{"compound": "VMnCoPt intermetallic", "space_group": "No. 47", "method": "DFT (PBEsol)", "remark": "doubtful", "net moment [μB per formula unit]": 1.27}
{"compound": "CsMgAs", "space_group": "P4/nmm", "method": "DFT (PBE)", "net moment [μB per formula unit]": 0.00}
{"compound": "BaSiO₃", "space_group": "No. 2", "method": "DFT (r2SCAN)", "net moment [μB per formula unit]": 0.00}
{"compound": "L12 Ni₃Mn", "space_group": "No. 221", "method": "DFT (PBEsol)", "net moment [μB per formula unit]": 4.53}